DFT results

## Hf2ZrNi4Si4 (space group Immm), +2% uniaxial strain along [001]
optB88-vdW results
electronic DOS in a window of about ±0.4 eV centered on the Fermi energy: 0.394 states/eV per atom

## YScP (space group I4/mmm)
AM05 results
electronic DOS in a window of about ±0.4 eV centered on the Fermi energy: 1.150 states/eV per atom